Simulation summary

compound; space group; functional; result
CaPdF6; Fm-3m; DFT-LDA; "unit cell volume 540.6 Å³; number of formula units Z 4"
LaCoGe; P4/nmm; r2SCAN meta-GGA; "unit cell volume 126.1 Å³; number of atoms in the cell 6"